* YCu4In [#216]: HSE06 + SOC intrinsic electrical conductivity divided by the relaxation time at 300 K 9.8 ×10¹⁸ per Ω m s, intrinsic electrical conductivity divided by the relaxation time at 600 K 16 ×10¹⁸ per Ω m s, intrinsic electrical conductivity divided by the relaxation time at 900 K 25 ×10¹⁸ per Ω m s
* BiRuTe [#14]: HSE06 + SOC intrinsic electrical conductivity divided by the relaxation time at 600 K 0.0050 ×10¹⁸ per Ω m s, intrinsic electrical conductivity divided by the relaxation time at 900 K 0.12 ×10¹⁸ per Ω m s
* ordered Sr0.5Ca0.5Te0.5Se0.5 [#160]: r2SCAN + SOC intrinsic a-axis conductivity per unit relaxation time (σa/τ) at T = 900 K 9.8e-05 ×10¹⁸ per Ω m s, c-axis electrical conductivity per relaxation time σ/τ of the undoped material at 900 K 7.7e-05 ×10¹⁸ per Ω m s
* Rb4OBr2 [#139]: r2SCAN + SOC (remark: The undoped crystal's own electrons and holes change the coefficient by 10 μV/K or more up to 10¹⁹ per cm³ at 900 K, and the second set's often at heavier doping and lower temperature too. Those values hang on the gap, and on giving electrons and holes the same relaxation time. r2SCAN usually makes a gap too narrow. HSE06 gives these bands a gap of 1.70 eV) intrinsic a-axis conductivity per unit relaxation time (σa/τ) at T = 600 K 0.0016 ×10¹⁸ per Ω m s, intrinsic a-axis conductivity per unit relaxation time (σa/τ) at T = 900 K 0.053 ×10¹⁸ per Ω m s, c-axis electrical conductivity per relaxation time σ/τ of the undoped material at 600 K 0.0010 ×10¹⁸ per Ω m s, c-axis electrical conductivity per relaxation time σ/τ of the undoped material at 900 K 0.032 ×10¹⁸ per Ω m s
* Pd5SnSi [#123]: r2SCAN + SOC (remark: The undoped crystal's own electrons and holes change the coefficient by 10 μV/K or more up to 10²⁰ per cm³ at 300 K, up to 10²¹ at 600 K and up to 10²¹ at 900 K, and the second set's often at heavier doping and lower temperature too. Those values hang on the overlap, and on giving electrons and holes the same relaxation time) intrinsic a-axis conductivity per unit relaxation time (σa/τ) at T = 300 K 230 ×10¹⁸ per Ω m s, intrinsic a-axis conductivity per unit relaxation time (σa/τ) at T = 600 K 240 ×10¹⁸ per Ω m s, intrinsic a-axis conductivity per unit relaxation time (σa/τ) at T = 900 K 250 ×10¹⁸ per Ω m s, c-axis electrical conductivity per relaxation time σ/τ of the undoped material at 300 K 280 ×10¹⁸ per Ω m s, c-axis electrical conductivity per relaxation time σ/τ of the undoped material at 600 K 280 ×10¹⁸ per Ω m s, c-axis electrical conductivity per relaxation time σ/τ of the undoped material at 900 K 290 ×10¹⁸ per Ω m s
* Cu2CdGeSe3S [Cm]: r2SCAN + SOC (remark: The undoped crystal's own electrons and holes change the coefficient by 10 μV/K or more up to 10¹⁹ per cm³ at 600 K and up to 10²⁰ at 900 K, and the second set's often at heavier doping and lower temperature too. Those values, of which some even have their sign reversed, hang on the gap, and on giving electrons and holes the same relaxation time. r2SCAN usually makes a gap too narrow. HSE06 gives these bands a gap of 0.97 eV) σ/τ (no doping, third principal direction, T = 300 K) 0.0055 ×10¹⁸ per Ω m s, σ/τ (no doping, third principal direction, T = 600 K) 0.24 ×10¹⁸ per Ω m s, σ/τ (no doping, third principal direction, T = 900 K) 1.0 ×10¹⁸ per Ω m s
* ordered GeSe0.25S0.75 [#6]: r2SCAN + SOC (remark: The undoped crystal's own electrons and holes change the coefficient by 10 μV/K or more up to 10¹⁹ per cm³ at 900 K, and the second set's often at heavier doping and lower temperature too. Those values hang on the gap, and on giving electrons and holes the same relaxation time. r2SCAN usually makes a gap too narrow. HSE06 gives these bands a gap of 1.05 eV) intrinsic electrical conductivity divided by the relaxation time at 600 K 0.0039 ×10¹⁸ per Ω m s, intrinsic electrical conductivity divided by the relaxation time at 900 K 0.099 ×10¹⁸ per Ω m s
* Ba6Hf5S16 [#139]: r2SCAN + SOC (remark: The undoped crystal's own electrons and holes change the coefficient by 10 μV/K or more up to 10¹⁹ per cm³ at 900 K, and the second set's often at heavier doping and lower temperature too. Those values, of which some even have their sign reversed, hang on the gap, and on giving electrons and holes the same relaxation time. r2SCAN usually makes a gap too narrow. HSE06 gives these bands a gap of 1.32 eV) intrinsic electrical conductivity divided by the relaxation time at 600 K 0.0025 ×10¹⁸ per Ω m s, intrinsic electrical conductivity divided by the relaxation time at 900 K 0.065 ×10¹⁸ per Ω m s
* BaNiO2 [#63]: r2SCAN+U + SOC intrinsic a-axis conductivity per unit relaxation time (σa/τ) at T = 900 K 0.00018 ×10¹⁸ per Ω m s, intrinsic b-axis conductivity normalised by the relaxation time τ at 900 K 8.5e-05 ×10¹⁸ per Ω m s, c-axis electrical conductivity per relaxation time σ/τ of the undoped material at 900 K 0.00077 ×10¹⁸ per Ω m s
* KHgAs [#194]: r2SCAN + SOC (remark: The undoped crystal's own electrons and holes change the coefficient by 10 μV/K or more up to 10²⁰ per cm³ at 300 K, up to 10²⁰ at 600 K and up to 10²⁰ at 900 K, and the second set's often at heavier doping and lower temperature too. Those values, of which some even have their sign reversed, hang on the gap, and on giving electrons and holes the same relaxation time. r2SCAN usually makes a gap too narrow) intrinsic electrical conductivity divided by the relaxation time at 300 K 1.9 ×10¹⁸ per Ω m s, intrinsic electrical conductivity divided by the relaxation time at 600 K 5.9 ×10¹⁸ per Ω m s, intrinsic electrical conductivity divided by the relaxation time at 900 K 11 ×10¹⁸ per Ω m s
* Cu2HgSiTe3S [Cm]: r2SCAN + SOC (remark: The undoped crystal's own electrons and holes change the coefficient by 10 μV/K or more up to 10¹⁸ per cm³ at 300 K, up to 10¹⁹ at 600 K and up to 10²⁰ at 900 K, and the second set's often at heavier doping and lower temperature too. Those values, of which some even have their sign reversed, hang on the gap, and on giving electrons and holes the same relaxation time. r2SCAN usually makes a gap too narrow. HSE06 gives these bands a gap of 0.70 eV) electrical conductivity per relaxation time σ/τ of the undoped material in its most conductive direction at 300 K 0.041 ×10¹⁸ per Ω m s, electrical conductivity per relaxation time σ/τ of the undoped material in its most conductive direction at 600 K 0.61 ×10¹⁸ per Ω m s, electrical conductivity per relaxation time σ/τ of the undoped material in its most conductive direction at 900 K 2.1 ×10¹⁸ per Ω m s, second-largest eigenvalue of the σ/τ tensor at zero doping and 300 K 0.033 ×10¹⁸ per Ω m s, second-largest eigenvalue of the σ/τ tensor at zero doping and 600 K 0.49 ×10¹⁸ per Ω m s, second-largest eigenvalue of the σ/τ tensor at zero doping and 900 K 1.7 ×10¹⁸ per Ω m s
* HfSnS3 [Pnma]: HSE06 + SOC intrinsic electrical conductivity divided by the relaxation time at 900 K 0.00031 ×10¹⁸ per Ω m s
* Ba2Bi2O2Se3 [#12]: HSE06 + SOC electrical conductivity per relaxation time σ/τ of the undoped material in its most conductive direction at 900 K 0.0037 ×10¹⁸ per Ω m s, second-largest eigenvalue of the σ/τ tensor at zero doping and 900 K 0.0014 ×10¹⁸ per Ω m s, σ/τ (no doping, third principal direction, T = 900 K) 0.00039 ×10¹⁸ per Ω m s
* In7Te10 [#155]: HSE intrinsic electrical conductivity divided by the relaxation time at 900 K 0.00016 ×10¹⁸ per Ω m s
* NaCuO [I4/mmm]: r2SCAN + SOC (remark: The holes are so heavy that they may hop rather than move in bands, which the calculation assumes) intrinsic electrical conductivity divided by the relaxation time at 900 K 0.00066 ×10¹⁸ per Ω m s
* ordered AuBSe0.5S1.5 [#5]: r2SCAN + SOC intrinsic electrical conductivity divided by the relaxation time at 900 K 0.00028 ×10¹⁸ per Ω m s
* La2Ti2O5S2 [I4/mmm]: r2SCAN + SOC (remark: The undoped crystal's own electrons and holes change the coefficient by 10 μV/K or more up to 10¹⁸ per cm³ at 900 K, and the second set's often at heavier doping and lower temperature too. Those values hang on the gap, and on giving electrons and holes the same relaxation time. r2SCAN usually makes a gap too narrow. HSE06 gives these bands a gap of 1.98 eV) intrinsic a-axis conductivity per unit relaxation time (σa/τ) at T = 600 K 0.00013 ×10¹⁸ per Ω m s, intrinsic a-axis conductivity per unit relaxation time (σa/τ) at T = 900 K 0.0097 ×10¹⁸ per Ω m s, c-axis electrical conductivity per relaxation time σ/τ of the undoped material at 600 K 1.3e-06 ×10¹⁸ per Ω m s, c-axis electrical conductivity per relaxation time σ/τ of the undoped material at 900 K 0.00017 ×10¹⁸ per Ω m s
* ZnAl2Te4 [I-4]: r2SCAN + SOC intrinsic electrical conductivity divided by the relaxation time at 900 K 7.5e-05 ×10¹⁸ per Ω m s
* ordered ZnSnAs1.5P0.5 [#5]: HSE06 + SOC electrical conductivity per relaxation time σ/τ of the undoped material in its most conductive direction at 600 K 0.00030 ×10¹⁸ per Ω m s, electrical conductivity per relaxation time σ/τ of the undoped material in its most conductive direction at 900 K 0.012 ×10¹⁸ per Ω m s, second-largest eigenvalue of the σ/τ tensor at zero doping and 600 K 0.00028 ×10¹⁸ per Ω m s, second-largest eigenvalue of the σ/τ tensor at zero doping and 900 K 0.012 ×10¹⁸ per Ω m s, σ/τ (no doping, third principal direction, T = 600 K) 0.00024 ×10¹⁸ per Ω m s, σ/τ (no doping, third principal direction, T = 900 K) 0.0099 ×10¹⁸ per Ω m s
* ZrPdSi [#62]: r2SCAN + SOC (remark: The undoped crystal's own electrons and holes change the coefficient by 10 μV/K or more up to 10²¹ per cm³ at 300 K, up to 10²¹ at 600 K and up to 10²¹ at 900 K, and the second set's often at heavier doping and lower temperature too. Those values, of which some even have their sign reversed, hang on the overlap, and on giving electrons and holes the same relaxation time. HSE06 gives these bands no gap) c-axis electrical conductivity per relaxation time σ/τ of the undoped material at 300 K 17 ×10¹⁸ per Ω m s, c-axis electrical conductivity per relaxation time σ/τ of the undoped material at 600 K 24 ×10¹⁸ per Ω m s, c-axis electrical conductivity per relaxation time σ/τ of the undoped material at 900 K 33 ×10¹⁸ per Ω m s
* AgIn2AsTe2 [#119]: HSE06 + SOC intrinsic electrical conductivity divided by the relaxation time at 300 K 0.00090 ×10¹⁸ per Ω m s, intrinsic electrical conductivity divided by the relaxation time at 600 K 0.076 ×10¹⁸ per Ω m s, intrinsic electrical conductivity divided by the relaxation time at 900 K 0.42 ×10¹⁸ per Ω m s
* Bi2Ge3Se6 [#160]: r2SCAN + SOC (remark: The undoped crystal's own electrons and holes change the coefficient by 10 μV/K or more up to 10²⁰ per cm³ at 300 K, up to 10²¹ at 600 K and up to 10²¹ at 900 K, and the second set's often at heavier doping and lower temperature too. Those values, of which some even have their sign reversed, hang on the overlap, and on giving electrons and holes the same relaxation time. r2SCAN can close a real gap. HSE06 gives these bands no gap) intrinsic electrical conductivity divided by the relaxation time at 300 K 34 ×10¹⁸ per Ω m s, intrinsic electrical conductivity divided by the relaxation time at 600 K 33 ×10¹⁸ per Ω m s, intrinsic electrical conductivity divided by the relaxation time at 900 K 33 ×10¹⁸ per Ω m s
* stannite Cu2CdSnS4 [#121]: r2SCAN + SOC (remark: The undoped crystal's own electrons and holes change the coefficient by 10 μV/K or more up to 10¹⁸ per cm³ at 300 K, up to 10¹⁹ at 600 K and up to 10²⁰ at 900 K, and the second set's often at heavier doping and lower temperature too. Those values, of which some even have their sign reversed, hang on the gap, and on giving electrons and holes the same relaxation time. r2SCAN usually makes a gap too narrow. HSE06 gives these bands a gap of 1.07 eV) intrinsic electrical conductivity divided by the relaxation time at 300 K 0.0087 ×10¹⁸ per Ω m s, intrinsic electrical conductivity divided by the relaxation time at 600 K 0.32 ×10¹⁸ per Ω m s, intrinsic electrical conductivity divided by the relaxation time at 900 K 1.3 ×10¹⁸ per Ω m s
* Cu2ZrS3 [#12]: r2SCAN + SOC (remark: The undoped crystal's own electrons and holes change the coefficient by 10 μV/K or more up to 10¹⁸ per cm³ at 600 K and up to 10¹⁹ at 900 K, and the second set's often at heavier doping and lower temperature too. Those values, of which some even have their sign reversed, hang on the gap, and on giving electrons and holes the same relaxation time. r2SCAN usually makes a gap too narrow) intrinsic electrical conductivity divided by the relaxation time at 600 K 0.011 ×10¹⁸ per Ω m s, intrinsic electrical conductivity divided by the relaxation time at 900 K 0.18 ×10¹⁸ per Ω m s